Computed values

Cs3Sn2F7 (Fmm2)
functional: DFT (r2SCAN)
net moment: 0.00 μB per atom

AsSeY2 (P4/mmm, No. 123)
functional: r2SCAN+rVV10
net moment: 0.00 μB per atom

KFeTe2 (I-4m2)
functional: DFT (r2SCAN)
net moment: 0.00 μB per atom

Ge2HgY2 (P4/mbm, No. 127)
functional: DFT (r2SCAN)
net moment: 0.00 μB per atom

calcium heptafluorotantalate (Imm2, No. 44)
functional: hybrid DFT (HSE06)
net moment: 0.00 μB per atom

LiSiB (F-43m)
functional: DFT (r2SCAN)
net moment: 0.00 μB per atom

Ga4Se4Si (I-4, No. 82)
functional: DFT (PBE)
net moment: 0.00 μB per atom

LaO6TaTi (Pna21, No. 33)
functional: DFT (r2SCAN)
net moment: 0.00 μB per atom

magnesium chlorite (P-1, No. 2)
functional: r2SCAN+rVV10
net moment: 0.00 μB per atom

Li3InP2 (I-42d)
functional: DFT (r2SCAN)
net moment: 0.00 μB per atom

Li3Na5Nb8O24 (R-3, No. 148)
functional: DFT (r2SCAN)
net moment: 0.00 μB per atom

Ba2Bi2O5 (P21/c, No. 14)
functional: DFT (r2SCAN)
net moment: 0.00 μB per atom

N2NaNb (P63/mmc, No. 194)
functional: r2SCAN+rVV10
net moment: 0.00 μB per atom

irarsite (AsIrS) (P213, No. 198)
functional: DFT (r2SCAN)
net moment: 0.00 μB per atom

B3ScW (Cmcm, No. 63)
functional: DFT (r2SCAN)
net moment: 0.00 μB per atom

Li2S2U (I4/mmm, No. 139)
functional: DFT (PBE)
net moment: 0.71 μB per atom